tetragonal CaLaSn₆ (P4/mmm) by r²SCAN => states at Fermi level with spin-orbit coupling 0.47 per eV per atom
orthorhombic Ba₂BiSb (Amm2) by r²SCAN+rVV10 => plasma frequency 1.43 eV, rms Fermi velocity 3.56 ×10⁵ m/s, resistivity times mean free path 92.9 ×10⁻¹⁶ Ω m², lowest plasma frequency 0.77 eV, highest plasma frequency 2.20 eV, resistivity times mean free path along best axis 42.9 ×10⁻¹⁶ Ω m²
cubic VSi (P2₁3) by LDA => density of states within about 0.2 eV of the Fermi level 0.498 states/eV per atom
Zr2CSi (Pmn21), (100) surface, 6.4 Å film by TM => work function 3.21 eV
Cu2SeBr3 (C2/m) by r²SCAN+rVV10 => volume 26.5 Å³ per atom
tetragonal Pt₂AgAu₅ (I4/mmm), -1% uniaxial strain parallel to [110] by EAM (force field) => lowest optical phonon at the zone centre (negative if imaginary) 47.81 cm⁻¹
monoclinic La₂SiO₅, point defect B(Si), substituted fraction x = 1/4 by vdW-DF-C09 => calculated widest gap near the Fermi level 4.021 eV, calculated gap between filled and empty levels 0.423 eV [measured: La2SiO5 (P21/c): optical gap 4.94 eV (undoped, indirect Tauc plot, diffuse reflectance)]
tetragonal EuCmV₂O₈ (I-4m2) by HSE06 => calculated least direct gap 3.07 eV
orthorhombic GeO₂ (Ama2), point defect P(O) (site 2 of 3), substituted fraction x = 1/24 by LDA => net spin moment of the cell 1 μB, largest spin moment on one atom 0.916 μB
tetragonal Cs₃AuI₂ (I4/mmm) by rev-vdW-DF2 => calculated band gap 2.85 eV
interface between Nb₂Se₃ and Si(001) by r²SCAN with HSE06 band edges (remark: this method failed its lab check) => electron barrier 0.46 eV, hole barrier 0.66 eV
orthorhombic MgF₂ (Pbcn), point defect Fᵢ, under the most favorable growth conditions for the defect by r²SCAN with HSE06 band edges => formation energy with Fermi level at valence band top (charge +1) 1.58 eV, formation energy with Fermi level at valence band top (charge 0) 2.85 eV, formation energy with Fermi level at valence band top (charge -1) 5.98 eV
PtGeTe (P213), at 300 K by r²SCAN => frequency below which heat is carried in 100 nm grains (50%) 68 cm-1, frequency below which heat is carried in 100 nm grains (90%) 118 cm-1
K2Fe(HPO4)(H2PO4)F2 (P21) by r²SCAN+U => Curie Weiss temperature -1.7 K
rock-salt BaS, point defect F(S) by DD-RSH-CAM => transition level above valence band (+1/0) 3.85 eV, transition level below conduction band (+1/0) 0.04 eV
monoclinic BaRh₂Si₉ (C2/c), holes by HSE06 + SOC => highest power factor over relaxation time (300 K) 20 ×10¹⁰ W/(m K² s), highest power factor over relaxation time (600 K) 43 ×10¹⁰ W/(m K² s), highest power factor over relaxation time (900 K) 56 ×10¹⁰ W/(m K² s)